Simulation summary

InLi₃Rb₂S₄ in P4₂22, No. 93 | r2SCAN meta-GGA | unit-cell volume (Z = 8): 1882 Å³
HfSi3C2Ge2 in P3m1 | GFN1-xTB (tight binding) | unit-cell volume (Z = 1): 140.9 Å³ | volume per atom: 17.61 Å³
CsI₃Zn in Cmc2₁, No. 36 | DFT-LDA (remark: doubtful: it relaxed to a cell whose proportions differ from the given one's by over 8%) | unit-cell volume: 788.0 Å³ | number of atoms in the cell: 20
AlC₄RuZr₆ in P6̄m2, No. 187 | r2SCAN meta-GGA | unit-cell volume: 184.6 Å³ | number of formula units Z: 1
Ag₃Mg₅ in I4/mmm, No. 139 | r2SCAN meta-GGA | unit-cell volume (16 atoms): 301.6 Å³
CoI₆Th in P1̄, No. 2 | r2SCAN+U+rVV10 | unit-cell volume: 344.5 Å³ | number of formula units Z: 1
PdAu4In in P-1 | BEEF-vdW | unit-cell volume (6 atoms): 112.1 Å³
Ac₂C₂N in C2/m, No. 12 | r2SCAN+rVV10 | unit-cell volume: 198.5 Å³ | number of formula units Z: 2 | volume per atom: 19.85 Å³
perovskite sodium antimonate | HSE06 hybrid DFT | unit-cell volume: 225.2 Å³ | number of formula units Z: 4
AlCTi₂ MAX phase in P6₃/mmc, No. 194 | PET-MAD-S 1.6 (machine-learned potential) | unit-cell volume: 111.1 Å³ | number of atoms in the cell: 8 | volume per atom: 13.89 Å³
GeSc2Se2Te2 in I-4m2 | r2SCAN meta-GGA | unit-cell volume (14 atoms): 372.5 Å³ | volume per atom: 26.60 Å³
Bi₂BrO₄Sc in P4/mmm, No. 123 | r2SCAN meta-GGA | unit-cell volume (Z = 1): 131.8 Å³ | volume per atom: 16.48 Å³
ordered Hg₀.₂Zn₀.₈S in I4̄, No. 82 | DFT (PBEsol) | unit-cell volume: 406.2 Å³ | number of atoms in the cell: 20 | volume per atom: 20.31 Å³
Ag2BeSiS4 in Pc | r2SCAN+rVV10 | unit-cell volume: 303.7 Å³ | number of atoms in the cell: 16
MoCo2B4 in Immm | r2SCAN meta-GGA | unit-cell volume (Z = 2): 113.4 Å³ | volume per atom: 8.100 Å³
WNi3 in Pm-3m | HISS | unit-cell volume: 46.26 Å³ | number of atoms in the cell: 4